DFT results

At the PBEsol level, IrRhNiAl<sub>3</sub> [P4mm] (remark: doubtful) shows a Drude plasma energy (along c) of 4.518 eV and a resistivity times mean free path, ρλ (along c) of 10.74 10⁻¹⁶ Ω m².
At the r2SCAN level, Mg<sub>2</sub>In [Cmcm] shows a net moment of 0.00 μB/atom.
At the r²SCAN+rVV10 level, CaLa<sub>3</sub>ON<sub>3</sub> [Pmm2] shows an energy of formation of -1.97 eV/atom.
According to PBEsol, NbRu<sub>2</sub>Al [P4/mmm] has an elastic Debye temperature of 488.9 K.